DFT results

Formula & Symmetry & Method & Result \\
\hline
CoPd5C2 & C2 & r²SCAN & unit cell volume 200.0 Å³; number of atoms in the cell 16 \\
ZrRu$_{6}$Ga$_{5}$ & Cmmm, #65 & r²SCAN & conventional cell volume (24 atoms) 338.6 Å³ \\
C$_{10}$H$_{8}$Cl$_{2}$O$_{4}$ & P-1, #2 & r2SCAN+rVV10 & volume of the unit cell (Z = 2) 510.7 Å³ \\
Sc$_{2}$Al$_{3}$C$_{3}$N & P6$_{3}$/mmc, #194 & r²SCAN & conventional cell volume (18 atoms) 207.7 Å³; volume per atom 11.54 Å³ \\
WCrO$_{6}$ & P2$_{1}$/m, #11 & rev-vdW-DF2 & conventional cell volume 195.3 Å³; number of atoms in the cell 16 \\
TiSnS4 & Cm & rVV10 & volume of the conventional unit cell 262.7 Å³; number of formula units Z 2 \\
NbTa$_{5}$Mo$_{6}$ & Immm, #71 & GGA-PBEsol & cell volume 391.4 Å³; number of atoms in the cell 24 \\
AgNiRuF$_{6}$ & P-31c, #163 & r2SCAN+U & volume of the conventional unit cell 254.0 Å³; number of formula units Z 2 \\
La2NiAl4Ge2 & I4/mmm & GGA-PBEsol & unit cell volume 354.8 Å³; number of atoms in the cell 18 \\
AgMn$_{3}$I$_{8}$ & C2/m, #12 & r2SCAN+U+rVV10 & cell volume V 805.7 Å³; number of atoms in the cell 24 \\
Ga$_{3}$AlAs$_{3}$N & R3m, #160 & LDA & unit-cell volume (hexagonal axes, Z = 3) 462.4 Å³ \\
Zr$_{3}$Pt$_{2}$NiSi$_{3}$ & Imm2, #44 & r²SCAN & unit cell volume (Z = 2) 325.2 Å³; volume per atom 18.07 Å³ \\
FeNiHgPb & P4mm, #99 & GGA-PBEsol & unit cell volume (Z = 1) 66.44 Å³ \\
YCu$_{3}$Al$_{2}$ & Cmmm, #65 & LDA & unit-cell volume (Z = 2) 178.7 Å³ \\
Ta$_{3}$Ga & Pm-3n, #223 & GGA-PBEsol & volume of the unit cell 135.1 Å³; number of atoms in the cell 8 \\
Sc$_{3}$GaO$_{6}$ & Ia-3, #206 & r2SCAN+U & volume of the conventional unit cell 912.8 Å³; number of atoms in the cell 80 \\
YAl$_{3}$N$_{4}$ & C2/m, #12 & GGA-PBE & unit cell volume (16 atoms) 167.6 Å³ \\
LaHfSbO$_{6}$ & P-31c, #163 & GGA-PBE & conventional cell volume (18 atoms) 265.9 Å³; volume per atom 14.77 Å³ \\
AlTi$_{3}$N$_{2}$ MAX phase & - & r²SCAN & conventional cell volume (Z = 2) 142.2 Å³; volume per atom 11.85 Å³ \\
CuAgGeS$_{2}$Te & P1, #1 & r²SCAN & conventional cell volume 137.6 Å³; number of formula units Z 1 \\
Ti3RhAl3Sn2 & P-62m & r²SCAN & cell volume V 159.0 Å³; number of atoms in the cell 9 \\
Sr$_{2}$Ni$_{2}$SnSi$_{3}$ & Cm, #8 & HISS & cell volume V (32 atoms) 621.4 Å³ \\
Y$_{2}$AlInN$_{4}$ & Cmmm, #65 & PET-OMAD-S (machine-learned potential) & conventional cell volume 203.5 Å³; number of formula units Z 2 \\
K$_{3}$AgNp$_{2}$S$_{6}$ & C2/m, #12 & r2SCAN+rVV10 & cell volume V (Z = 2) 611.3 Å³; volume per atom 25.47 Å³ \\
LuScCu$_{4}$O$_{8}$ & I-4, #82 & HSE06 & conventional cell volume 286.5 Å³; number of atoms in the cell 28 \\
ZrHfSi$_{2}$O$_{8}$ & Imm2, #44 & r²SCAN & unit-cell volume (24 atoms) 245.3 Å³; volume per atom 10.22 Å³ \\
PtGaAlO$_{5}$ & P-1, #2 & r²SCAN & unit-cell volume (Z = 4) 343.4 Å³; volume per atom 10.73 Å³ \\
Au$_{3}$Cu$_{5}$O$_{4}$ & C2, #5 & GGA-PBEsol & unit-cell volume 341.6 Å³; number of formula units Z 2; volume per atom 14.23 Å³ \\
CrSiP & C2/m & r²SCAN & unit cell volume 155.2 Å³; number of atoms in the cell 12; volume per atom 12.93 Å³ \\
Ba$_{2}$MgTe$_{2}$F$_{2}$ & P-4m2, #115 & PBEsol+D3 & volume of the unit cell (Z = 1) 190.8 Å³; volume per atom 27.25 Å³ \\
rock-salt hafnium(IV) carbide & - & GGA-PBE & cell volume 100.3 Å³; number of formula units Z 4 \\
NaHoHf$_{2}$O$_{6}$ & Imm2, #44 & HSE06 & volume of the unit cell (20 atoms) 254.6 Å³ \\